DFT results

Crystal	Symmetry	Case	Theory	Work function [eV]
V2S3 (11-1) surface	No. 2	terminated by 3 S over 4 V	DFT-r2SCAN	5.17
SrRh2Bi2 (010) surface	No. 11	9.5-Å-thick slab	DFT-r2SCAN	3.83
V4Co5Sb5 (312) surface	No. 82	terminated by CoSb over V4Co3Sb4	DFT-r2SCAN	4.44
Sr11In7 (111) surface	No. 225	terminated by Sr over In	DFT-r2SCAN	2.93
WC-type ZrTe (10-10) surface	-	terminated by Zr over Te	DFT-r2SCAN	3.59
AlTa7N8 (331) surface	No. 225	terminated by 2 N over AlTa3	DFT-r2SCAN	4.10
Ho4NiGa12 (100) surface	No. 229	terminated by NiGa8 over Ga	DFT-r2SCAN	4.07
YZrB4 (11-20) surface	No. 191	9.6-Å-thick slab	DFT-HSE06	3.37